{"compound": "VRbCs₂Br₆", "space_group": "No. 225", "method": "r²SCAN+U+rVV10", "other spins edge below the valence band top [eV]": 0.31, "other spins edge above the conduction band bottom [eV]": 1.19}
{"compound": "Cr₄Sb₂O₉", "space_group": "No. 15", "method": "r²SCAN+U", "density [g/cm³]": 5.50, "energy above competing phases [meV/atom]": 36}
{"compound": "wurtzite GaN", "system": "Moᵢ, in the growth that favours it most", "method": "r²SCAN with HSE06 band edges", "remark": "further charges may be stable", "formation energy with Fermi level in mid gap [eV]": 7.66}
{"compound": "CaSc2AlO", "space_group": "P4/mmm", "method": "HSE", "lowest optical phonon at the zone centre (negative if imaginary) [cm⁻¹]": 160.7}